[PBEsol] Sn2GeC (space group P-4m2): unit-cell volume (4 atoms) = 87.26 Å³
[MACE-MPA-0 (machine-learned potential)] Ti5In4Ga (space group P4/mmm): unit-cell volume = 184.3 Å³, number of atoms in the cell = 10, volume per atom = 18.43 Å³
[LAK] Ti4ZrN5 (space group R-3m): volume of the unit cell (hexagonal axes) = 308.9 Å³, number of formula units Z = 3
[rVV10] Nb4Se7S (space group P3m1): unit cell volume (12 atoms) = 268.5 Å³
[SCAN] RbN3 (space group P4/mmm): volume of the conventional unit cell = 76.98 Å³, number of atoms in the cell = 4, volume per atom = 19.25 Å³
[BLYP] TaIrSi (space group F-43m): unit cell volume = 218.9 Å³, number of formula units Z = 4
[r2SCAN] BeNaH3 (space group Pna21): volume of the unit cell = 202.6 Å³, number of formula units Z = 4, volume per atom = 10.13 Å³
[PBEsol] MoTiSi4 (space group F222): cell volume V (Z = 4) = 324.2 Å³